{"compound": "trigonal RbKOsCl₆", "space_group": "P312", "method": "r²SCAN+rVV10", "field gradient Vzz (Rb) [×10²¹ V/m²]": -0.49, "field gradient's asymmetry (Rb)": 0.52, "quadrupole coupling size (Rb) [MHz]": 1.58, "highest NQR line (Rb) [MHz]": 0.826, "field gradient Vzz (K) [×10²¹ V/m²]": 1.64, "field gradient's asymmetry (K)": 0.21}
{"compound": "tetragonal MnFeSi₄", "space_group": "P4/mmm", "method": "DFT-r2SCAN", "field gradient Vzz (Mn) [×10²¹ V/m²]": 0.29, "field gradient's asymmetry (Mn)": 0.00, "quadrupole coupling size (Mn) [MHz]": 2.31, "highest NQR line (Mn) [MHz]": 0.693, "field gradient Vzz (Fe) [×10²¹ V/m²]": -5.94, "field gradient's asymmetry (Fe)": 0.00}
{"compound": "SrMgAu", "space_group": "P4/nmm", "method": "DFT-r2SCAN", "field gradient Vzz (Sr) [×10²¹ V/m²]": 1.46, "field gradient's asymmetry (Sr)": 0.00, "quadrupole coupling size (Sr) [MHz]": 10.7, "highest NQR line (Sr) [MHz]": 1.79, "field gradient Vzz (Mg) [×10²¹ V/m²]": 0.16, "field gradient's asymmetry (Mg)": 0.00}
{"compound": "orthorhombic Ge₃Te₂Se", "space_group": "Pmmn", "method": "r²SCAN+rVV10", "field gradient Vzz (Te) [×10²¹ V/m²]": 3.45, "field gradient's asymmetry (Te)": 0.31, "field gradient Vzz (Se) [×10²¹ V/m²]": -2.64, "field gradient's asymmetry (Se)": 0.12}
{"compound": "hexagonal TiV₃S₈", "space_group": "P6₃mc", "method": "DFT-r2SCAN", "field gradient Vzz (Ti) [×10²¹ V/m²]": 0.27, "field gradient's asymmetry (Ti)": 0.00, "quadrupole coupling size (Ti) [MHz]": 1.64, "highest NQR line (Ti) [MHz]": 0.352, "field gradient Vzz (V) [×10²¹ V/m²]": -2.69, "field gradient's asymmetry (V)": 0.07}
{"compound": "orthorhombic Cu₆Ga₆Sn", "space_group": "Immm", "method": "DFT-r2SCAN", "field gradient Vzz (Sn) [×10²¹ V/m²]": -2.22, "field gradient's asymmetry (Sn)": 0.66}
{"compound": "tetragonal Sr₂Ni₃CuSb₄", "space_group": "P4̄m2", "method": "DFT-r2SCAN", "field gradient Vzz (Sr) [×10²¹ V/m²]": 1.62, "field gradient's asymmetry (Sr)": 0.50, "quadrupole coupling size (Sr) [MHz]": 12.0, "highest NQR line (Sr) [MHz]": 1.95, "field gradient Vzz (Cu) [×10²¹ V/m²]": -0.24, "field gradient's asymmetry (Cu)": 0.00}
{"compound": "monoclinic Au₆ZnGa₂", "space_group": "C2/m", "method": "DFT-r2SCAN", "field gradient Vzz (Zn) [×10²¹ V/m²]": 8.21, "field gradient's asymmetry (Zn)": 0.61, "quadrupole coupling size (Zn) [MHz]": 24.2, "highest NQR line (Zn) [MHz]": 6.84, "field gradient Vzz (Ga) [×10²¹ V/m²]": 5.20, "field gradient's asymmetry (Ga)": 0.21}
{"compound": "triclinic Cu₃GaV₄O₁₄", "space_group": "P1", "method": "r²SCAN+U", "field gradient Vzz (Ga) [×10²¹ V/m²]": 4.02, "field gradient's asymmetry (Ga)": 0.42, "quadrupole coupling size (Ga) [MHz]": 16.6, "highest NQR line (Ga) [MHz]": 8.55}
{"compound": "YSc3Rh2", "space_group": "Pmc21", "method": "DFT-r2SCAN", "field gradient Vzz (Y) [×10²¹ V/m²]": -2.01, "field gradient's asymmetry (Y)": 0.76}
{"compound": "orthorhombic Sr₂CuO₃ (distrontium cuprate)", "space_group": "Immm", "method": "DFT-r2SCAN", "field gradient Vzz (Sr) [×10²¹ V/m²]": -1.61, "field gradient's asymmetry (Sr)": 0.34, "quadrupole coupling size (Sr) [MHz]": 11.9, "highest NQR line (Sr) [MHz]": 1.96, "field gradient Vzz (Cu) [×10²¹ V/m²]": -2.05, "field gradient's asymmetry (Cu)": 0.79}
{"compound": "rhombohedral BaAu₉Sb₂", "space_group": "R3̄m", "method": "DFT-r2SCAN", "field gradient Vzz (Ba) [×10²¹ V/m²]": 12.2, "field gradient's asymmetry (Ba)": 0.00, "quadrupole coupling size (Ba) [MHz]": 69.4, "highest NQR line (Ba) [MHz]": 34.7, "field gradient Vzz (Sb) [×10²¹ V/m²]": -7.86, "field gradient's asymmetry (Sb)": 0.00}
{"compound": "monoclinic RbTaOBr₂Cl₂", "space_group": "C2", "method": "r²SCAN+rVV10", "field gradient Vzz (Br) [×10²¹ V/m²]": 20.4, "field gradient's asymmetry (Br)": 0.40, "quadrupole coupling size (Br) [MHz]": 153, "highest NQR line (Br) [MHz]": 78.2, "field gradient Vzz (Cl) [×10²¹ V/m²]": 9.25, "field gradient's asymmetry (Cl)": 0.36}
{"compound": "orthorhombic DyPdSn", "space_group": "Pnma", "method": "DFT-r2SCAN", "field gradient Vzz (Pd) [×10²¹ V/m²]": 4.68, "field gradient's asymmetry (Pd)": 0.30, "quadrupole coupling size (Pd) [MHz]": 74.7, "highest NQR line (Pd) [MHz]": 22.0, "field gradient Vzz (Sn) [×10²¹ V/m²]": 11.7, "field gradient's asymmetry (Sn)": 0.00}
{"compound": "cubic Y₆In₂O", "space_group": "Fm3̄m", "method": "DFT-r2SCAN", "field gradient Vzz (Y) [×10²¹ V/m²]": -5.25, "field gradient's asymmetry (Y)": 0.00, "field gradient Vzz (In) [×10²¹ V/m²]": 0.00, "field gradient Vzz (O) [×10²¹ V/m²]": 0.00}
{"compound": "Zr2Cr3Fe", "space_group": "Amm2", "method": "DFT-r2SCAN", "field gradient Vzz (Fe) [×10²¹ V/m²]": 3.82, "field gradient's asymmetry (Fe)": 0.90}